First-principles data

monoclinic copper(II) sulfide (CuS) (C2/c, monoclinic) by r²SCAN => Debye temperature from elastic constants 271.6 K
monoclinic Cd2SrWO6 (C2/m, monoclinic) by HSE => Debye temperature from elastic constants 314.5 K
trigonal TlCdAsCl6 (P312, trigonal) by GGA-PBEsol => Debye temperature from elastic constants 145.2 K
tetragonal RbScO2 (I-42d, tetragonal) by GGA-PBEsol => Debye temperature from elastic constants 282.7 K